DFT results

formula & symmetry & theory & worst-axis ρ0λ [×10⁻¹⁶ Ω m²] \\
\hline
Rb2YbP2O7 & C2/c & DFT-r2SCAN & 456 \\